| Crystal | Symmetry | Theory | Compression modulus [GPa] |
|---|---|---|---|
| orthorhombic HfTa₂C₃ | Immm, orthorhombic | r2SCAN | 309 |
| monoclinic Cu₃O₄ | C2/m, monoclinic | r²SCAN+U | 121 |
| tetragonal SrCoP | I4₁md, tetragonal | r2SCAN | 65 |
| tetragonal Ca₂Si | P4/n, tetragonal | r²SCAN+rVV10 | 36 |
| rhombohedral Sr₂BiSbO₆ | R3̄, rhombohedral | MACE-MPA-0 (machine-learned potential) | 117 |
| tetragonal NaLiSrSiO₄ | I4̄, tetragonal | r2SCAN | 91 |
| tetragonal CaSnSb | P4/nmm, tetragonal | r²SCAN+rVV10 | 38 |
| tetragonal Y₃ScAu₄ | P4/mmm, tetragonal | PET-OMat-S (machine-learned potential) | 86 |
| rhombohedral Ti₄Co₇Sn₆ | R3̄m, rhombohedral | r2SCAN | 121 |
| monoclinic SnGe₅Si₅C | Cm, monoclinic | PET-OMat-S (machine-learned potential) | 72 |
| orthorhombic Tl₂TiO₃ | Pnma, orthorhombic | r2SCAN | 26 |
| Sm2Zn6Ge3 | P-62m | r2SCAN | 88 |